Calculated properties

[DFT (r2SCAN)] orthorhombic Zr₂NbC₃ [Immm, No. 71]: magnetic moment = 0.00 μB per formula unit
[r2SCAN+rVV10] monoclinic Ni₃Te₂ [P2₁/m, No. 11]: magnetic moment = 0.29 μB per formula unit
[hybrid DFT (HSE06)] Ba6Ca2HgSe3O18 [Immm]: magnetic moment = 0.00 μB per formula unit
[hybrid DFT (HSE06)] orthorhombic Ga₃AlN₄ [Pmn2₁, No. 31]: magnetic moment = 0.00 μB per formula unit